Calculated properties

At the strained cells' levels (r²SCAN, without spin-orbit coupling) level, sulvanite-type copper vanadium telluride (space group P-43m, cubic) (temperature: 600, bands: hse06, carriers: electrons, doping: 19) shows an electron DP constant of 1.2 eV. At the HSE level, Na6OTe2 (space group P-3m1) shows a calculated width of the largest electronic gap close to EF of 2.250 eV and a calculated E_gap (HOMO-LUMO) of 2.250 eV. At the r²SCAN with HSE06 band edges level, interstitial La (Laᵢ) in tetragonal lanthanum orthoniobate shows a number of unpaired electrons per defect of charge +3 of 0.00, a number of unpaired electrons per defect of charge +2 of 1, a number of unpaired electrons per defect of charge +1 of 2, a number of unpaired electrons per defect of charge 0 of 1 and a number of unpaired electrons per defect of charge -2 of 1. At the r²SCAN with HSE06 band edges level, N on O's site in Hf7TiO16 (space group P1) (site 1a at 0.88 0.13 0.76) (remark: further charges may be stable) shows a number of unpaired electrons per defect of charge +3 of 0.00, a number of unpaired electrons per defect of charge +2 of 1 and a number of unpaired electrons per defect of charge -1 of 0.00. At the r²SCAN level, Gd₅As₂O₁₀Cl (space group C2/m, monoclinic) shows an average volume per atom of 15.0 Å³/atom. According to PET-MAD-S 1.6+D3(BJ) (machine-learned potential), Bi₂AsP₅S₁₂ (space group Pm, monoclinic) has an average volume per atom of 22.1 Å³/atom. According to r²SCAN+rVV10, Rb₂PdI₃Br (space group Amm2, orthorhombic) has an electron effective mass for density of states calculations of 1.0 m_0, an effective conduction band density of states (300 K) of 2.6e+19 cm^-3, a gap to the next-higher conduction band of 3.80 eV, a hole effective mass mp* of 1.6 m_0, a density of states effective mass of holes of 2.6 m_0 and a hole effective density of states (Nv) at 300 K of 1e+20 cm^-3. At the r²SCAN level, ScHf₅ intermetallic (space group Cm, monoclinic) shows a ħω_p of 3.39 eV, an rms band velocity at the Fermi level of 3.90 ×10⁵ m/s, a ρλ of 17.5 ×10⁻¹⁶ Ω m², a smallest principal plasma frequency of 3.09 eV, a highest plasma frequency ωp in any direction of 3.77 eV and a best-axis ρλ of 14.6 ×10⁻¹⁶ Ω m².